First-principles data

## IrSn (P2₁/c)
GGA-PBEsol results
unit cell volume: 139.0 Å³
number of atoms in the cell: 8

## Sr₅Se₄Te (I4/m)
HSE results
cell volume V (20 atoms): 643.5 Å³

## potassium pentavanadate (K₃V₅O₁₄) (P31m)
r²SCAN results
unit cell volume: 327.6 Å³
number of atoms in the cell: 22

## Ag₂ThI₆ (C2/m)
r²SCAN+rVV10 results
unit cell volume: 712.3 Å³
number of formula units Z: 2
volume per atom: 39.57 Å³

## CaSiB₃ (P4/mbm)
r²SCAN results
conventional cell volume: 256.2 Å³
number of atoms in the cell: 20

## La₂MnO₄ (I4/mmm)
PET-OMat-S (machine-learned potential) results
remark: not the ground state
volume of the conventional unit cell (14 atoms): 213.4 Å³
volume per atom: 15.25 Å³

## dilithium hydrogen phosphate (Li₂HPO₄) (P2₁)
r²SCAN results
volume of the conventional unit cell: 167.7 Å³
number of atoms in the cell: 16

## TiCl2I2 (Cmmm)
HSE06+D3 results
volume of the unit cell (Z = 2): 314.4 Å³

## beta-tin monosulfide (Cmcm)
rev-vdW-DF2 results
cell volume V (8 atoms): 193.0 Å³
volume per atom: 24.12 Å³

## Ba₄Pt (Cmmm)
r²SCAN+rVV10 results
volume of the conventional unit cell (Z = 2): 524.4 Å³

## Ir₂AgAuSn₈ (I4/mmm)
r²SCAN results
unit cell volume (Z = 2): 557.9 Å³

## CdHgSnSiBi₄ (I4̄)
HSE results
unit cell volume: 573.8 Å³
number of formula units Z: 2
volume per atom: 35.86 Å³

## RbKSe (P4₂/mmc)
r²SCAN results
cell volume V: 245.0 Å³
number of atoms in the cell: 6

## HfTi₂N (Cmmm)
GGA-PBEsol results
conventional cell volume (8 atoms): 115.7 Å³

## Ba₂Cu₂AlF₁₁ (P3₂)
r²SCAN results
cell volume: 650.4 Å³
number of formula units Z: 3
volume per atom: 13.55 Å³

## beta-silicon nitride
GGA-PBE results
unit cell volume (14 atoms): 148.9 Å³